Simulation summary

[DFT-PBEsol] PbTl2Br4 (C2/m, No. 12): orientationally averaged effective hole mass (harmonic average) = 0.387 m0